DFT results

monocalcium gallate (CaGa₂O₄) (Fd3̄m)
functional: r²SCAN+rVV10
total spin moment: 0.00 μB per formula unit

orthorhombic lithium gallium diselenide
functional: r²SCAN
magnetic moment: 0.00 μB per formula unit

KZnAs (P6₃/mmc)
functional: r²SCAN
total spin moment per formula unit: 0.00 μB

Mn₁₆O₃₁Se (Cm)
functional: HSE06
remark: the magnetic order is undecided
magnetic moment: 6.00 μB/formula unit

Fe₃Ni (I4/mmm)
functional: r²SCAN
total spin moment per formula unit: 9.19 μB

ZnInMoO₄ (Imma)
functional: r²SCAN+U
net magnetic moment: 0.00 μB/formula unit

Pt₄AuSi (I4/mcm)
functional: r²SCAN
total spin moment: 0.00 μB per formula unit

K2RuClBr5 (I4mm)
functional: r²SCAN
remark: doubtful: it relaxed to a cell whose proportions differ from the given one's by over 8%; another spin order may be lower
net moment: 2.00 μB per formula unit

Ni₄Be₃P (Im3̄m)
functional: r²SCAN
magnetic moment: 0.00 μB/formula unit

calcium ferrite-type strontium scandate
functional: r²SCAN
magnetic moment per formula unit: 0.00 μB

Be₂₃Si₃P₁₄ (Pm)
functional: r²SCAN
magnetic moment: 0.00 μB per formula unit

Ca₂Mg₂Cd₂NiO₇ (R3̄m)
functional: r²SCAN
magnetic moment: 0.00 μB per formula unit

BaGaUO₅ (C2/c)
functional: r²SCAN+U
net magnetic moment: 0.00 μB per formula unit

FrFeMo₂O₈ (C2/m)
functional: r²SCAN+U
magnetic moment per formula unit: 0.00 μB

Hf₄CoC₂ (Cmcm)
functional: r²SCAN
magnetic moment: 0.00 μB per formula unit

Cs₂PbGe (I4₁/a)
functional: r²SCAN
net moment: 0.00 μB/formula unit

γ-phosphorus(V) nitride (Imm2)
functional: r²SCAN+rVV10
total spin moment per formula unit: 0.00 μB

Hf₂CoPt₉ (P4/mmm)
functional: r²SCAN
total spin moment: 0.00 μB/formula unit

EuNi2 (Fd-3m)
functional: r²SCAN
magnetic moment: 6.73 μB per formula unit

FeIn₁₇Mo₃O₃₆ (P1)
functional: r²SCAN
remark: the magnetic order is undecided
net moment per formula unit: 5.00 μB

La2WN4 (Aea2)
functional: r²SCAN
total spin moment: 0.00 μB per formula unit

La₃NS₃ (Pnma)
functional: r²SCAN
total spin moment per formula unit: 0.00 μB

Ga₂GeB₂O₈ (P2₁/c)
functional: r²SCAN
magnetic moment per formula unit: 0.00 μB

BaIn₂As₂ (P2₁/m)
functional: r²SCAN
total magnetic moment: 0.00 μB per formula unit